Computed values

| crystal | symmetry | theory | computed band-gap energy [eV] |
|---|---|---|---|
| Bi4Nb10TcTeO36 | P1 | HSE06 | 2.48 |